Calculations on orthorhombic YGaS3 in Ama2 with r²SCAN yield an index of refraction for a-polarized light of 2.338, a refractive index nb (E ∥ b) of 2.038 and a refractive index for polarisation parallel to the c-axis of 2.332. Calculations on Hf12TiAl3 in P4/mmm with r²SCAN yield a N(E) within ~0.4 eV of EF of 0.932 states/eV per atom. With r²SCAN, we obtain for orthorhombic Zr2HfN3 in Immm a heat of formation of -1.93 eV/atom. Calculations on Ir (111) bonded to LaScO3 (010) with r2SCAN+rVV10 yield an interface distance d_int of 2.06 Å. With r²SCAN, we obtain for trigonal SrZnIO6 in P312 a Zn local moment of 0.14 Bohr magnetons and an O local moment of 0.14 Bohr magnetons. Calculations on monoclinic La3Si3Cl2 in C2/m with r2SCAN+rVV10 yield a La 5d partial density of states at the Fermi level per eV per La atom of 0.46, a La 4f partial density of states at the Fermi level per eV per La atom of 0.084, a Si 3p partial density of states at the Fermi level per eV per Si atom of 0.15 and a Cl 3p partial density of states at the Fermi level per eV per Cl atom of 0.021. Calculations on the V_O defect in monoclinic BaGa2Ge2O8 in P2_1/c (site 4e at 0.01 0.08 0.3, in the growth that favours it most) with r2SCAN with HSE06 band edges (remark: further charges may be stable) yield a formation energy ΔEf with the Fermi level at the center of the bandgap of 0.77 eV. Calculations on valence-band holes in tetragonal BiOSe in I4/mmm with r2SCAN + spin-orbit coupling (remark: The undoped crystal's own electrons and holes change the coefficient by 10 μV/K or more up to 10¹⁹ per cm³ at 600 K and up to 10²⁰ at 900 K, and the second set's often at heavier doping and lower temperature too. Those values, of which some even have their sign reversed, hang on the gap, and on giving electrons and holes the same relaxation time. r2SCAN usually makes a gap too narrow. HSE06 gives these bands a gap of 0.86 eV) yield a thermopower S with 1e+18 carriers/cm³ at 600 K of -10 μV K⁻¹, a thermopower S with 1e+19 carriers/cm³ at 600 K of 497 μV K⁻¹, a thermopower S with 1e+20 carriers/cm³ at 600 K of 349 μV K⁻¹ and a thermopower S with 1e+21 carriers/cm³ at 600 K of 154 μV K⁻¹.